DFT results

Task: estimate the HSE result for the (100) face of Cu6Pt2Mn in #12 (thickness t = 10.5 Å) (remark: not the ground state).
Answer: density of states within about 0.2 eV of the Fermi level 0.270 states/eV per atom, spin polarisation near the Fermi level -2.90 % and largest spin moment on one atom 4.247 μB

Task: estimate the r2SCAN+rVV10 result for SnTiNa2Cl8 in #10.
Answer: energy of formation -1.77 eV per atom

Q: What does GGA-PBEsol give for In substituting for Al (11-fold site) in NpAl4 in Imma (12.5% In) (remark: not the ground state)?
A: The lattice constant a is 4.452 Å, the lattice constant b is 6.088 Å, the lattice constant c is 13.99 Å, the mean distance from the doped site to its 11 nearest neighbours is 2.964 Å and the change in volume per atom is 4.082 %.

Q: What does r²SCAN give for InAuS in #14?
A: The mean Bader basin volume (Au) is 25.9 Å³, the mean Bader basin volume (In) is 19.7 Å³ and the mean Bader basin volume (S) is 23.9 Å³.

Q: What does r²SCAN give for TaNb2Ru3 in Pmma?
A: The elastic constant (C11) is 376 GPa, the elastic constant (C12) is 145 GPa, the elastic constant (C13) is 216 GPa, the elastic constant (C22) is 441 GPa, the elastic constant (C23) is 169 GPa and the elastic constant (C33) is 389 GPa.

Q: What does r²SCAN give for Zn4Cu3Y2 in #69 (remark: elastically unstable)?
A: The elastic constant (C44) is 37.7 GPa, the elastic constant (C55) is -52.3 GPa and the elastic constant (C66) is 32.6 GPa.

Q: What does r²SCAN give for ZnRhMg2Ba in #123?
A: The interband ε2 (0.5 eV) is 8.4, the interband ε2 (0.75 eV) is 6.1, the interband ε2 (1 eV) is 4.8, the interband ε2 (1.25 eV) is 4.3, the interband ε2 (1.5 eV) is 5.8 and the interband ε2 (2 eV) is 12.

Task: estimate the r²SCAN result for ZnNb4Ti4 in #139.
Answer: shear modulus 44.2 GPa, Young's modulus 120 GPa, Poisson ratio 0.36, density 6.84 g/cm³, hydrostatic bulk modulus 140 GPa and universal anisotropy index 0.18

Q: What does r2SCAN+rVV10 give for hexagonal BN(0001) on a cubic ZrO2(111) substrate?
A: The work of separation is 0.671 J/m², the shortest distance across is 1.51 Å and the interface dipole is 0.213 eV.

Q: What does r2SCAN+rVV10 give for C12H12BIN2O3 in #2?
A: The electrons per atom (filled shells, C 2p) is 2.8, the band centre from the valence band top (filled shells, C 2p) is -4.78 eV, the electrons per atom (filled shells, H 1s) is 0.6, the band centre from the valence band top (filled shells, H 1s) is -6.24 eV, the electrons per atom (filled shells, B 2p) is 1.3 and the band centre from the valence band top (filled shells, B 2p) is -4.81 eV.

Q: What does r²SCAN give for IrHf4Si in #124?
A: The interband ε2 (3 eV) is 11 and the interband ε2 (5 eV) is 9.4.

Q: What does r2SCAN+rVV10 with HSE06 band edges give for a Zn monovacancy (V_Zn) in ordered Cd0.25Zn0.75Se in #115 (Wyckoff 2f, x = 0.5, y = 0.5, z = 0.26, most favourable chemical potentials for this defect) (remark: further charges may be stable)?
A: The formation energy with Fermi level in mid gap is 1.14 eV.

Task: estimate the r²SCAN result for Au2SrBa2 in #127.
Answer: states at the Fermi level per eV per atom of its element (Ba 5d) 0.80, states at the Fermi level per eV per atom of its element (Sr 4d) 0.73 and states at the Fermi level per eV per atom of its element (Au 5d) 0.035

Q: What does r2SCAN+rVV10 give for ordered Rb0.5Li0.5GaCl4 in #148?
A: The quadrupole coupling size (Li) is 0.0089 MHz, the highest NQR line (Li) is 0.0044 MHz, the field gradient Vzz (Ga) is 0.151 ×10²¹ V/m², the field gradient's asymmetry (Ga) is 0.00, the quadrupole coupling size (Ga) is 0.626 MHz and the highest NQR line (Ga) is 0.313 MHz.

Task: estimate the r²SCAN result for Zr2MgAs2 in #127.
Answer: wavelength (dip in reflectance) 550 nm and reflectance (dip in reflectance) 44 %

Q: What does r²SCAN give for SnPt2Zn2O8 in #96?
A: The shear modulus is 47 GPa and the Young's modulus is 127 GPa.

Q: What does r²SCAN give for PbTeO3 in #76?
A: The elastic constant (C16) is -7.2 GPa.

Task: estimate the TASK result for AlRu2Ta2 in #127.
Answer: density of states within about 0.2 eV of the Fermi level 0.620 states/eV per atom

Task: estimate the r²SCAN result for the (10-11) face of AlB2-type UB2.
Answer: surface energy 2.45 J/m²

Q: What does DD-RSH-CAM give for an O monovacancy (V_O) in β-TaLi3O4 (Wyck. 8f, x/a = 0.2, y/b = 0.12, z/c = 0.37) (remark: further charges may be stable)?
A: The transition level above valence band (-1/-2) is 6.72 eV and the transition level below conduction band (-1/-2) is 1.23 eV.

Q: What does r2SCAN+rVV10 give for CeK2Br4F2 in #12?
A: The hole mass (at 21° from [101]) is 0.65 m_e, the hole mass (at 18° from [10−1]) is 7.0 m_e and the hole mass (along b) is 9.1 m_e.

Task: estimate the r2SCAN+U result for a neutral O monovacancy (V_O) in MgFe2P2O8 in #1 (lattice site 1a (0.81 0.37 0.38), μ_O at the O-rich limit).
Answer: change of net moment 0.0 μB

Task: estimate the GGA-PBEsol result for RhSc3B2 in #57.
Answer: energy of formation -0.74 eV per atom

Task: estimate the r²SCAN result for Bi2PtFeZr2 in #122.
Answer: energy of formation -0.51 eV per atom